According to r2SCAN+U+rVV10, LiCoCl$_{3}$ (P2$_{1}$/m) has a net moment of 0.00 μB per formula unit.
At the r²SCAN level, MgPd2Cu (I4/mmm) shows a net moment of 0.00 μB per formula unit.
At the r²SCAN level, YMg$_{2}$SbO$_{6}$ (C2/m) shows a total magnetic moment per formula unit of 0.00 μB.
According to r2SCAN+U, Cs$_{3}$V$_{7}$O$_{16}$ (Cm) (remark: the magnetic order is undecided) has a net moment of 6.00 μB/formula unit.
According to r²SCAN, Gd$_{2}$ZnTiO$_{6}$ (P2$_{1}$/c) has a net moment per formula unit of 0.00 μB.
According to HSE, Hf5N4S4 (P2/m) has a total magnetic moment per formula unit of 0.00 μB.
According to PBEsol+SOC, W$_{2}$MnS$_{4}$Se$_{2}$ (P3m1) (remark: not the ground state) has a total spin moment of 1.46 μB per formula unit.
According to r2SCAN+U, Ca$_{2}$VO$_{4}$ (P4$_{2}$/ncm) has a magnetic moment per formula unit of 0.00 μB.
According to r2SCAN+rVV10, MnCN2 (R-3m) has a total spin moment of 0.00 μB/formula unit.
According to r²SCAN, NaFeVTe$_{3}$ (P2$_{1}$/m) has a magnetic moment of 1.63 μB/formula unit.
According to r2SCAN+rVV10, L12-ordered CoPt$_{3}$ (remark: doubtful: the run may have ended in a false, metastable or unconverged electronic or spin state) has a total magnetic moment of 3.33 μB per formula unit.
According to r²SCAN, Fe2PtPdGaSi (P4mm) (remark: another spin order may be lower) has a magnetic moment per formula unit of 4.90 μB.
According to r2SCAN+U, NaMn$_{2}$Mo$_{2}$O$_{10}$H$_{3}$ (C2/m) has a magnetic moment of 0.00 μB/formula unit.
According to r2SCAN+D4, WO$_{2}$Br$_{2}$ (Pmc2$_{1}$) has a total magnetic moment of 0.00 μB/formula unit.
According to r²SCAN, K3Cr4F12 (Im-3m) has a net moment of 15.00 μB/formula unit.
According to r²SCAN, RhSn (P6/mmm) has a net magnetic moment of 0.00 μB per formula unit.
At the r²SCAN level, Ca$_{3}$MoO$_{5}$ (C2/c) shows a total spin moment of 0.00 μB/formula unit.
At the r²SCAN level, Y$_{5}$CoRh$_{4}$ (P4/mmm) shows a magnetic moment of 0.62 μB/formula unit.
According to BEEF-vdW, HfCo$_{2}$Au (P4/mmm) has a magnetic moment of 0.88 μB per formula unit.
At the r2SCAN+rVV10 level, KNaMg2F6 (Fm-3m) shows a net moment per formula unit of 0.00 μB.
According to GGA-PBEsol, MnFeCo2Pd6 (P21/m) (remark: another spin order may be lower) has a net moment of 12.74 μB/formula unit.
According to HSE, Cr2TiS4 (C2/m) has a net moment of 6.02 μB/formula unit.
According to SCAN, Ca$_{2}$ZnMnO$_{5}$ (Ima2) has a total magnetic moment of 0.00 μB per formula unit.
At the r2SCAN+U+rVV10 level, C2H12Fe2N2O10P2 (P21/c) shows a magnetic moment of 0.00 μB/formula unit.
According to GGA-PBE, CrCuAl$_{24}$ (C2/m) has a net moment of 0.00 μB/formula unit.
At the r²SCAN level, Li$_{2}$SiN$_{2}$ (I$\bar{4}$2d) shows a net magnetic moment per formula unit of 0.00 μB.
According to r²SCAN, LuTe$_{2}$ (C2/m) has a total magnetic moment of 0.00 μB per formula unit.
At the r2SCAN+rVV10 level, TaS2 (P-3) shows a net magnetic moment per formula unit of 0.00 μB.
According to r²SCAN, Tb$_{2}$O$_{2}$Te (I4/mmm) (remark: 4f moments left out) has a net moment of 0.00 μB per formula unit.
According to BEEF-vdW, K3BiO3 (I-43m) has a total magnetic moment of 0.00 μB/formula unit.
At the r2SCAN+rVV10 level, CrSb$_{2}$S$_{6}$ (C2/m) shows a net magnetic moment of 0.00 μB/formula unit.
According to r2SCAN+D3, CeSn$_{3}$ (Pm$\bar{3}$m) (remark: in its own antiferromagnetic order) has a magnetic moment of 0.00 μB/formula unit.